{"compound": "C₄H₃BrO₄", "space_group": "P1̄", "method": "r2SCAN+rVV10 shifted to the HSE06 gap", "long-wavelength limit of the optical refractive index n∞": 1.76, "ε∞": 3.09, "optical constant n at 589 nm": 1.81, "zero-frequency electronic birefringence Δn(0)": 0.427, "optical birefringence at 589 nm": 0.483, "Abbe number": 19}
{"compound": "delafossite CuNdO₂", "method": "r²SCAN", "incompressibility [GPa]": 117}
{"compound": "IrLi₂Sb", "space_group": "F4̄3m", "method": "SCAN", "computed electronic band gap [eV]": 0.0}
{"compound": "La2Co2GaC", "space_group": "Immm", "method": "r²SCAN", "C11 [GPa]": 163, "C12 [GPa]": 68.6, "C13 [GPa]": 63.3, "C22 [GPa]": 227, "C23 [GPa]": 34.6, "C33 [GPa]": 114}
{"compound": "MoRb₂Br₆", "space_group": "Fm3̄m", "method": "HSE06+SOC", "net spin moment [μB per atom]": 0.2}
{"compound": "GaAgTeSe", "space_group": "Cc", "method": "r2SCAN+rVV10 and r2SCAN", "remark": "signs depend on the cell's orientation", "d31 coefficient [pC/N]": 1.1, "d32 coefficient [pC/N]": -0.9, "d33 coefficient [pC/N]": 0.0, "d35 coefficient [pC/N]": 2.4}
{"compound": "AgHI", "space_group": "C2/m", "method": "r2SCAN+rVV10", "effective electron mass at 4° to the a direction [m_0]": 0.44, "electron effective mass along [010] [m_0]": 0.47, "electron effective mass in a direction tilted 4 degrees from the perpendicular to the ab plane [m_0]": 2.6}
{"compound": "CrInCu₂O₄", "space_group": "P3̄m1", "method": "r2SCAN+U", "n(Cu 3d) per atom summed over filled states": 9.6, "occupied Cu 3d band center relative to the valence band maximum [eV]": -1.42, "n(In 5s) per atom summed over filled states": 0.5, "occupied In 5s band center relative to the valence band maximum [eV]": -6.90, "n(In 5p) per atom summed over filled states": 0.7, "occupied In 5p band center relative to the valence band maximum [eV]": -5.21}